According to r2SCAN+U, YTiSi2O7 in C2 has an elastic constant (C46) of 24.2 GPa. At the DFT-r2SCAN level, A-type Gd2O3 shows an elastic constant (C11) of 248 GPa, an elastic constant (C12) of 143 GPa, an elastic constant (C13) of 98.6 GPa, an elastic constant (C33) of 171 GPa, an elastic constant (C44) of 79.8 GPa and an elastic constant (C14) of 45.0 GPa. According to r2SCAN+rVV10, CdC12N2H10Br2 in P-1 has an elastic constant (C24) of 30.1 GPa, an elastic constant (C25) of 6.9 GPa, an elastic constant (C26) of 8.1 GPa, an elastic constant (C34) of 23.0 GPa, an elastic constant (C35) of -0.6 GPa and an elastic constant (C36) of 6.7 GPa. According to DFT-r2SCAN, Ti2Mn2IrPtAl2 in P-4m2 has an elastic constant (C11) of 340 GPa, an elastic constant (C12) of 76.8 GPa, an elastic constant (C13) of 132 GPa, an elastic constant (C33) of 249 GPa, an elastic constant (C44) of 130 GPa and an elastic constant (C66) of 52.7 GPa. According to DFT-r2SCAN, Y2Pt8P in Amm2, orthorhombic has an elastic constant (C44) of 41.4 GPa, an elastic constant (C55) of 68.1 GPa and an elastic constant (C66) of 77.9 GPa. According to DFT-r2SCAN, Y3Au2Ga3 in Cmcm has an elastic constant (C11) of 168 GPa, an elastic constant (C12) of 62.4 GPa, an elastic constant (C13) of 61.5 GPa, an elastic constant (C22) of 159 GPa, an elastic constant (C23) of 55.5 GPa and an elastic constant (C33) of 140 GPa. According to DFT-r2SCAN, Sr2Pt6SiSb in C2/m, monoclinic has an elastic constant (C11) of 148 GPa, an elastic constant (C12) of 85.2 GPa, an elastic constant (C13) of 88.9 GPa, an elastic constant (C22) of 173 GPa, an elastic constant (C23) of 72.6 GPa and an elastic constant (C33) of 155 GPa. At the DFT-r2SCAN level, Ru2ZrGa in P4/mmm, tetragonal shows an elastic constant (C11) of 300 GPa, an elastic constant (C12) of 171 GPa, an elastic constant (C13) of 146 GPa, an elastic constant (C33) of 330 GPa, an elastic constant (C44) of 87.8 GPa and an elastic constant (C66) of 109 GPa. At the DFT-r2SCAN level, Sr2Bi2O2Se3 in C2/m shows an elastic constant (C11) of 61.8 GPa, an elastic constant (C12) of 30.0 GPa, an elastic constant (C13) of 27.8 GPa, an elastic constant (C22) of 98.2 GPa, an elastic constant (C23) of 22.0 GPa and an elastic constant (C33) of 78.7 GPa. At the DFT-r2SCAN level, Sc5TiP6 in C2/m shows an elastic constant (C44) of 88.3 GPa, an elastic constant (C55) of 87.9 GPa, an elastic constant (C66) of 73.9 GPa, an elastic constant (C15) of -19.9 GPa, an elastic constant (C25) of 20.0 GPa and an elastic constant (C35) of -0.2 GPa. According to r2SCAN+U+rVV10, Cs3CoCl7 in P2_1/c, monoclinic has an elastic constant (C46) of -0.1 GPa. According to r2SCAN+rVV10, YSc2In3Se6 in C2/m, monoclinic has an elastic constant (C11) of 84.4 GPa, an elastic constant (C12) of 23.0 GPa, an elastic constant (C13) of 28.5 GPa, an elastic constant (C22) of 84.5 GPa, an elastic constant (C23) of 28.0 GPa and an elastic constant (C33) of 85.3 GPa.